Calculated properties

- elpasolite-type K2LiFeF6, neutral vacancy on the Fe sublattice (VFe), 40-atom cell: TASK M_tot per cell 12 Bohr magnetons, maximum local spin moment 3.719 Bohr magnetons
- cubic perovskite BaZrO3, substitutional Ir on the Zr site (IrZr), 1 in 8: DFT (LDA) M_tot per cell 0.998 Bohr magnetons, maximum local spin moment 0.582 Bohr magnetons
- Cs2Cu2SSe [No. 38], neutral Cu-on-S antisite defect (CuS), 36-atom cell: r2SCAN+rVV10 M_tot per cell 1 Bohr magnetons, maximum local spin moment 0.115 Bohr magnetons
- Ca2CrTaO6 [C2/m], neutral Ca vacancy, 40-atom cell: WC (remark: not the ground state) M_tot per cell 10 Bohr magnetons, maximum local spin moment 2.263 Bohr magnetons